Task: estimate the r²SCAN result for monoclinic Y4Hf6Ga2N5 in C2/m.
Answer: unit cell volume (Z = 2) 567.8 Å³ and volume per atom 16.70 Å³

Q: What does r²SCAN give for Ba3SrGa2 in Pmc21?
A: The unit cell volume is 474.6 Å³ and the number of formula units Z is 2.

Task: estimate the PBE+D3(BJ) result for trigonal TiSn2S6 in P-3m1.
Answer: unit cell volume 189.7 Å³ and number of atoms in the cell 9

Task: estimate the r²SCAN+U result for monoclinic PbMoF5 in C2/c.
Answer: unit cell volume (Z = 4) 495.0 Å³ and volume per atom 17.68 Å³

Q: What does LDA give for tetragonal AuIn3 in P42/mnm?
A: The unit cell volume is 402.0 Å³ and the number of formula units Z is 4.

Q: What does r²SCAN give for orthorhombic Ag2TiGeO5 in Cmc21?
A: The unit cell volume is 449.6 Å³, the number of formula units Z is 4 and the volume per atom is 12.49 Å³.

Q: What does PBEsol give for orthorhombic Co4HfZrSiGe3 in Amm2?
A: The unit cell volume is 278.3 Å³ and the number of formula units Z is 2.

Task: estimate the PBEsol result for monoclinic In4B2AsP5 in Cm.
Answer: unit cell volume 487.5 Å³, number of formula units Z 2 and volume per atom 20.31 Å³

Task: estimate the HSE06 result for orthorhombic NbTi3C2Si2 in Pmm2.
Answer: unit cell volume (8 atoms) 109.5 Å³

Q: What does r²SCAN give for orthorhombic BaIr3O6 in Cmcm?
A: The unit cell volume is 610.8 Å³ and the number of formula units Z is 4.

Task: estimate the r²SCAN+rVV10 result for rhombohedral PbGeSi3 in R3m.
Answer: unit cell volume (hexagonal axes) 716.9 Å³ and number of formula units Z 6

Q: What does CHGNet 0.3.0+D3(BJ) (machine-learned potential) give for tetragonal N in P42/mnm?
A: The unit cell volume (4 atoms) is 80.33 Å³.

Q: What does BEEF-vdW give for rhombohedral CdZn3SnO6 in R3m?
A: The unit cell volume (hexagonal axes) is 441.6 Å³ and the number of atoms in the cell is 33.

Task: estimate the B3LYP result for B2 TiRu.
Answer: unit cell volume (Z = 1) 29.40 Å³ and volume per atom 14.70 Å³

Q: What does OFR2 give for RuAl5 in P-3m1?
A: The unit cell volume (Z = 1) is 91.73 Å³ and the volume per atom is 15.29 Å³.

Task: estimate the r²SCAN result for orthorhombic FeCo2Ni3Pt3 in Imm2.
Answer: unit cell volume (Z = 2) 225.9 Å³ and volume per atom 12.55 Å³

Task: estimate the MACE-MPA-0 (machine-learned potential) result for hexagonal WMo6C7 in P-6m2.
Answer: unit cell volume (Z = 1) 143.8 Å³

Task: estimate the r²SCAN+U result for orthorhombic HfWO4 in Cmmm.
Answer: unit cell volume (12 atoms) 146.3 Å³

Q: What does r²SCAN+U give for orthorhombic LiMnF5 in Pmmn?
A: The unit cell volume is 171.1 Å³ and the number of atoms in the cell is 14.

Task: estimate the LDA result for Hf3ZrO in Pm-3m.
Answer: unit cell volume (5 atoms) 86.11 Å³

Q: What does rVV10 give for triclinic C5H5NTe3 in P-1?
A: The unit cell volume (28 atoms) is 421.8 Å³.

Task: estimate the r²SCAN0 result for tetragonal Ga3BAs4 in P-4m2.
Answer: unit cell volume 160.1 Å³, number of formula units Z 1 and volume per atom 20.01 Å³

Task: estimate the r²SCAN result for rhombohedral HfMoN2 in R-3m.
Answer: unit cell volume (hexagonal axes, 12 atoms) 130.7 Å³ and volume per atom 10.89 Å³

Q: What does r²SCAN give for hexagonal ZnSc3N2 in P63/mmc?
A: The unit cell volume (Z = 2) is 171.6 Å³.